Simulation summary

[DFT-HSE06] monoclinic lanthanum niobate: cell volume V (Z = 4) = 338.4 Å³
[DFT-r2SCAN] Al4NbTi [F-43m, #216]: cell volume V (Z = 4) = 378.5 Å³
[DFT-r2SCAN] Pt2Zr [Pnma, #62]: cell volume V (Z = 4) = 205.7 Å³
[DFT-PBEsol] Mo2HfN2 [Immm, #71]: cell volume V = 117.6 Å³, number of formula units Z = 2
[DFT-PBEsol] ordered In0.5Ga0.5As0.5Sb0.5 [P3m1, #156]: cell volume V = 114.1 Å³, number of atoms in the cell = 4, volume per atom = 28.52 Å³
[PET-OMat-S (machine-learned potential)] MgCuAgSiSe4 [I-4]: cell volume V (16 atoms) = 384.8 Å³
[PET-MAD-S 1.6 (machine-learned potential)] Ge6TeSe3S2 [P1, #1] (remark: doubtful: it relaxed to a cell whose proportions differ from the given one's by over 8%): cell volume V (12 atoms) = 290.0 Å³
[HSE06+D3] CdBaOTe [R3m, #160]: cell volume V (hexagonal axes) = 324.4 Å³, number of atoms in the cell = 12, volume per atom = 27.03 Å³
[DFT-r2SCAN] SrLaAlTiO6 [F-43m]: cell volume V = 454.0 Å³, number of formula units Z = 4, volume per atom = 11.35 Å³
[r2SCAN+rVV10] UAcS4 [C2/c, #15]: cell volume V (24 atoms) = 632.6 Å³
[DFT-r2SCAN] Zn2AgSr8 [Cm, #8]: cell volume V (22 atoms) = 948.4 Å³
[DFT-r2SCAN] HoBiO3 [R3c]: cell volume V (hexagonal axes, Z = 6) = 469.5 Å³
[DFT-r2SCAN] Al3GaCu4Y2 [P-4m2, #115]: cell volume V = 170.1 Å³, number of formula units Z = 1
[HSE06+D3] titanium dichloride [R-3m, #166]: cell volume V (hexagonal axes) = 342.2 Å³, number of atoms in the cell = 18
[PET-OMat-S (machine-learned potential)] Fe2CoGe [F-43m]: cell volume V (16 atoms) = 186.8 Å³
[DFT-r2SCAN] Mg2CaSr3Ba2Si4O16 [Pm, #6]: cell volume V = 362.0 Å³, number of formula units Z = 1, volume per atom = 12.93 Å³
[DFT-r2SCAN] Li7N2Cl [Cmcm, #63]: cell volume V (40 atoms) = 440.4 Å³, volume per atom = 11.01 Å³
[LAK] TiGeP2O [Cc, #9]: cell volume V (Z = 4) = 445.7 Å³
[DFT-PBEsol] ZrBaTe3 [P6_3/mmc, #194]: cell volume V (Z = 2) = 339.3 Å³
[DFT-r2SCAN] Zn3Ir2Ba [Cmcm, #63]: cell volume V (Z = 4) = 466.3 Å³
[DFT-r2SCAN] Fe2CoSe2S [Pmmn, #59]: cell volume V (12 atoms) = 250.4 Å³, volume per atom = 20.87 Å³
[PET-MAD-S 1.6 (machine-learned potential)] ZnHg2CdTe4 [R3m, #160]: cell volume V (hexagonal axes) = 807.3 Å³, number of formula units Z = 3
[PET-OMAD-S+D3(BJ) (machine-learned potential)] Mg2CdZnSe4 [Amm2]: cell volume V = 397.3 Å³, number of formula units Z = 2
[HISS] Au2Ti3Ta [Amm2, #38]: cell volume V = 204.0 Å³, number of atoms in the cell = 12